DFT results

DFT-r2SCAN gives TaW3 (P2/m) an E_hull of 19 meV/atom, a cohesive energy Ec of 8.04 eV per atom, a DOS at EF of 0.32 per eV per atom, a band-structure Sommerfeld coefficient γ_band of 3.00 mJ/(mol K²), a volumetric mass density of 18.64 g/cm^3 and a formation energy per atom including spin-orbit coupling of -0.078 eV per atom.